Calculated properties

When NaNi(SO4)F·2H2O [P2_1/m] is calculated with r2SCAN+U, the magnetization M is 0.0 μ_B/atom.
We ran DFT-r2SCAN on Ru6Cu3Sb8 [P-3m1] and found that its magnetization M is 0.0 μ_B/atom.
When Ruddlesden-Popper Sr3Mo2O7 is calculated with DFT-r2SCAN, the magnetization M is 0.0 μ_B/atom.
We ran optB86b-vdW on Mn3Mo [Immm] (-2.4% (001) biaxial strain, out-of-plane dimension fixed) and found that its magnetization M is 0.7 μ_B/atom.
We ran r2SCAN+rVV10 on NaHf3S6 [P-3m1] and found that its magnetization M is 0.0 μ_B/atom.
We ran DFT-r2SCAN on La2Ni4ZnSi3 [P-4m2] and found that its magnetization M is 0.0 μ_B/atom.
When Ti2MnVPt4 [Cmmm] is calculated with HISS, the magnetization M is 1.0 μ_B/atom.
When NiZnAs [P-42m] is calculated with DFT-r2SCAN, the magnetization M is 0.0 μ_B/atom.